Simulation summary

Fe2O(AsO4) (space group P2/c) by r2SCAN+U -> cell volume V (Z = 4) 386.9 Å³, volume per atom 12.09 Å³
trigonal Ag2TiN2 (space group P-3m1, #164) by PET-MAD-S 1.6 (machine-learned potential) -> cell volume (Z = 1) 61.52 Å³
trigonal HgZnS2 (space group P3m1, #156) by SevenNet-0 (machine-learned potential) -> volume of the conventional unit cell 94.01 Å³, number of formula units Z 1, volume per atom 23.50 Å³
monoclinic ZrSn2SSe5 (space group Cm, #8) by r2SCAN+D3(BJ) -> cell volume V 465.3 Å³, number of formula units Z 2
orthorhombic TaIr5 (space group Cmmm, #65) by r²SCAN -> unit-cell volume 175.9 Å³, number of atoms in the cell 12, volume per atom 14.66 Å³
Cd2ZnTe3 (space group Cc) by r2SCAN+rVV10 -> unit cell volume (Z = 4) 774.2 Å³, volume per atom 32.26 Å³
triclinic Cu2RhCl6 (space group P-1, #2) by r2SCAN+rVV10 -> cell volume V (Z = 1) 186.0 Å³
trigonal PbTi2O6 (space group P-31m, #162) by r2SCANh -> conventional cell volume (Z = 1) 101.5 Å³
tetragonal MnFePdNi9 (space group P4mm, #99) by SCAN -> unit cell volume (Z = 1) 132.8 Å³, volume per atom 11.07 Å³
cubic BaSrHgGe (space group F-43m, #216) by PET-OMAD-S (machine-learned potential) -> conventional cell volume 492.2 Å³, number of atoms in the cell 16
Pb2(CN2)S (space group R-3m) by r2SCAN+rVV10 -> unit cell volume (hexagonal axes, 18 atoms) 363.8 Å³
NaCuTe2 (space group P4/nmm) by r²SCAN -> conventional cell volume (8 atoms) 207.0 Å³, volume per atom 25.87 Å³